DFT results

Task: estimate the r²SCAN result for Sc4Fe [I4/m] (-1.5% uniaxial strain along [001]).
Answer: mean transverse strain 0.416 %

Task: estimate the HSE06 result for Cu2AlBSe4 [I-4] (-3% uniaxial strain along [001]).
Answer: mean transverse strain 1.185 %

Task: estimate the r²SCAN result for LaIr2B2N [I4/mmm] (-0.8% uniaxial strain along [001]).
Answer: mean transverse strain 0.279 %